Computed values

Crystal, Symmetry, Method, "Unit-cell volume (hexagonal axes, 24 atoms) [Å³]"
BaPb3S4, R3m, r2SCAN+rVV10, 682.1